| Compound | Space group | Method | Result |
|---|---|---|---|
| Hf2ZrGe2O10 | R3m | PBEsol | unit cell volume (hexagonal axes, Z = 3) 452.7 Å³; volume per atom 10.06 Å³ |
| CuAg3S2 | I41/amd | r2SCAN+D4 | unit cell volume (48 atoms) 849.1 Å³ |